DFT results

Calculations on Pt2Al3 with r²SCAN yield a relative formation volume ΔVf/V_elements of 1.74 %, a formation energy relative to the pure elements of -525 kJ/mol, an energy relative to competing phases of -28.5 kJ/mol, an E of 221 GPa, a modulus of hydrostatic compression of 169 GPa and a G of 86 GPa.
With r²SCAN, we obtain for tetragonal Pt₇Ge₂Sb [I4/mmm, no. 139] an energy above the convex hull of 36 meV atom⁻¹, an atomization energy per atom of 5.33 eV atom⁻¹, a total DOS at the Fermi energy of 0.29 per eV per atom, a band-structure Sommerfeld coefficient γ_band of 6.7 mJ/(mol K²), a mass density of 16.33 g/cm3 and a formation enthalpy with spin-orbit coupling of -0.278 eV atom⁻¹.
Calculations on hexagonal MnTa₃S₆ [P6₃22, no. 182] with r²SCAN yield an energy above the convex hull of 0.0 meV atom⁻¹, an atomization energy per atom of 5.76 eV atom⁻¹, a total DOS at the Fermi energy of 0.27 per eV per atom, a band-structure Sommerfeld coefficient γ_band of 6.5 mJ/(mol K²), a mass density of 7.16 g/cm3 and a formation enthalpy with spin-orbit coupling of -1.270 eV atom⁻¹.
With r²SCAN, we obtain for Ca4Ni3C4N [C2/m] an energy above the convex hull of 53 meV atom⁻¹, an atomization energy per atom of 5.15 eV atom⁻¹, a total DOS at the Fermi energy of 0.30 per eV per atom, a band-structure Sommerfeld coefficient γ_band of 8.6 mJ/(mol K²) and a mass density of 3.60 g/cm3.
Calculations on cubic Ta₄Fe₂N [Fd3̄m, no. 227] with r²SCAN yield an energy above the convex hull of 0.0 meV atom⁻¹, an atomization energy per atom of 7.09 eV atom⁻¹, a total DOS at the Fermi energy of 0.42 per eV per atom, a band-structure Sommerfeld coefficient γ_band of 7.00 mJ/(mol K²), a mass density of 14.36 g/cm3 and a formation enthalpy with spin-orbit coupling of -0.532 eV atom⁻¹.
Calculations on tetragonal BiHfGe₂O₈ [I4̄m2, no. 119] with r²SCAN yield an energy above the convex hull of 96 meV atom⁻¹, an atomization energy per atom of 5.33 eV atom⁻¹, a total DOS at the Fermi energy of 0.19 per eV per atom, a band-structure Sommerfeld coefficient γ_band of 5.4 mJ/(mol K²), a mass density of 7.39 g/cm3 and a formation enthalpy with spin-orbit coupling of -2.020 eV atom⁻¹.
Calculations on Nb5MoSn2 [P-4m2] with r²SCAN yield an energy above the convex hull of 0.0 meV atom⁻¹, an atomization energy per atom of 5.75 eV atom⁻¹, a total DOS at the Fermi energy of 1.09 per eV per atom, a band-structure Sommerfeld coefficient γ_band of 20.48 mJ/(mol K²), a mass density of 9.08 g/cm3 and a formation enthalpy with spin-orbit coupling of -0.212 eV atom⁻¹.
Calculations on orthorhombic Al₅P₃Se₃ [Pmm2, no. 25] with r²SCAN yield a vibrational contribution to the entropy at 50 K of 25 J/(mol K), a vibrational contribution to the entropy at 100 K of 81 J/(mol K), a vibrational contribution to the entropy at 200 K of 191 J/(mol K), a vibrational contribution to the entropy at 298 K of 278 J/(mol K), a vibrational contribution to the entropy at 600 K of 454 J/(mol K) and a vibrational contribution to the entropy at 1000 K of 591 J/(mol K).
With GGA-PBEsol, we obtain for tetragonal AgO (silver monoxide) [P4₂/mmc, no. 131] a lowest Γ-point phonon frequency excluding acoustic modes (imaginary reported as negative) of 117.6 1/cm, an orientation-averaged linear thermal expansion coefficient αL(300 K) of 3.030 ppm/K, a Grüneisen γ(300 K) of 0.407, a heat capacity at 300 K under constant pressure of 43.88 J/(mol K) and a S(298.15 K) of 58.26 J/(mol K). Measurements on Ag2O2 (P21/c) find a standard entropy of 117 J/(mol K) (single crystal, 298 K). Measurements on AgO (P21/c) find a heat capacity of 44 J/(mol K) (298 K).
With r²SCAN+rVV10, we obtain for a-SiAsSeS (atomic ratio Si:As:Se:S = 11:31:31:27) (remark: a learned potential made the glass) a lattice vibrational entropy at 300 K of 4.27 k_B per atom and a phonon zero-point energy of 36.7 meV atom⁻¹.
With r²SCAN+rVV10, we obtain for Zn3Sb2 [C2/m] a vibrational contribution to the entropy at 50 K of 43.0 J/(mol K), a vibrational contribution to the entropy at 100 K of 96.5 J/(mol K), a vibrational contribution to the entropy at 200 K of 170.5 J/(mol K), a vibrational contribution to the entropy at 298 K of 217.5 J/(mol K), a vibrational contribution to the entropy at 600 K of 303.0 J/(mol K) and a vibrational contribution to the entropy at 1000 K of 366.5 J/(mol K). Experiment gives Zn3Sb2 (phase not stated) a standard entropy of 256 J/(mol K) (298 K).
Calculations on tetragonal Zr₂Nb₂Ru [I4/mmm, no. 139] with r²SCAN yield an energy above the convex hull of 29 meV atom⁻¹, an atomization energy per atom of 6.37 eV atom⁻¹, a total DOS at the Fermi energy of 0.93 per eV per atom, a band-structure Sommerfeld coefficient γ_band of 11.00 mJ/(mol K²) and a mass density of 8.38 g/cm3.
Calculations on monoclinic Sr₂NiI [P2₁/m, no. 11] (on the lattice of Sr2PtI) with PBEsol+DMFT yield an electronic heat capacity coefficient of 3.736 mJ/(mol K²).
Calculations on cubic MgScPtRh [F4̄3m, no. 216] with r²SCAN yield a lowest Γ-point phonon frequency excluding acoustic modes (imaginary reported as negative) of 135.6 1/cm, an orientation-averaged linear thermal expansion coefficient αL(300 K) of 10.74 ppm/K, a Grüneisen γ(300 K) of 1.919, a heat capacity at 300 K under constant pressure of 95.24 J/(mol K) and a S(298.15 K) of 127.64 J/(mol K).
Calculations on rhombohedral InBi₃ [R3̄m, no. 166] (temperature: 300) with PET-MAD, anharmonic (SCPH), at 300 K, on a structure that the potential relaxed and DFT didn't yield a SCPH atomic volume at 300 K using a machine learning interatomic potential of 33.25 Å^3/atom and a SCPH vibrational entropy S_vib at 300 K (MLIP) of 229.6 J/(mol K).
Calculations on tetragonal Ag₃TiAl₄ [P4/mmm, no. 123] (on the lattice of Ag3CoAl4) with PBEsol+DMFT yield an electronic heat capacity coefficient of 6.096 mJ/(mol K²).